Simulation summary

WSSe (space group P3m1) by rev-vdW-DF2 → cell volume V 57.57 Å³, number of atoms in the cell 3